Calculated properties

Formula, Space group, System, Method, Remark, Result
ordered Rb₀.₅K₀.₅LiSe, "P4mm, #99", -, HSE, -, calculated bandgap 3.4 eV
B₂Ge₂O₅, "P1, #1", -, r2SCAN + SOC, -, valence-band spin-splitting energy 2 meV; conduction-band spin splitting Δc 0.00 meV
EuAl2S4, Cccm, -, r²SCAN, -, band gap pressure coefficient -92.2 meV/GPa; calculated dE_g/d ln V 3.63 eV; calculated change in the smallest direct energy gap per unit volumetric strain 3.68 eV; d ln M/d ln V 0.01; hydrostatic bulk modulus 39.4 GPa
Ge2Si13As, P1, close pair, HSE, doubtful: it includes the strain energy of another functional's geometry, pair binding energy (negative = bound) -0.201 eV
BiFS₂Sr, "P4/nmm, #129", "bismuth on the strontium site, growth conditions most conducive to defect formation", r2SCAN+rVV10 with HSE06 band edges, "further charges may be stable; By its imaginary polar vibration the perfect crystal would distort at 0 K, and these numbers are for the undistorted form", defect formation energy E^f for a mid-gap Fermi level -0.12 eV
intermetallic Zn₅In, "C2/m, #12", -, r²SCAN, -, average net Bader charge per Zn atom -0.01 e; average net Bader charge per In atom 0.07 e
tetragonal Ba₂Nb₅O₉(001)/fcc Au(100), -, -, r2SCAN+rVV10, -, work of separation 1.67 J m⁻²; d_min (film–substrate) 3.54 Å; contact potential across the interface -3.03 eV
yttrium indium telluride YInTe₂, "R3m, #160", -, r2SCAN+rVV10 shifted to the HSE06 gap, -, calculated absorption edge offset above Eg 1.76 eV; direct optical absorption onset E_onset at 10 μm⁻¹ 2.16 eV; direct-transition absorption coefficient α(589 nm) 2.9 per μm; maximum theoretical PV efficiency for a 0.5-micrometer-thick absorber (direct absorption only) 0.9 %
Y2RhAuAl4, Amm2, -, r²SCAN, -, volume 19 Å3/atom
NaRaPS4, P21/m, -, r2SCAN + SOC, -, valence-band spin-splitting energy 0.00 meV; k-linear spin-splitting coefficient of the valence band 0.00 eV Å; conduction-band spin splitting Δc 0.00 meV; coefficient α of the linear-in-k spin splitting in the conduction band 0.00 eV Å
NiAs-type SbTi, -, -, r²SCAN, the magnetic order is undecided, magnetic moment per atom 0.0 μ_B/atom
intermetallic BaAu₅In, "I4̄m2, #119", -, r²SCAN, -, shortest Au–In distance 2.79 Å; minimum Au–Au interatomic distance 2.82 Å; shortest Ba–Au distance 3.21 Å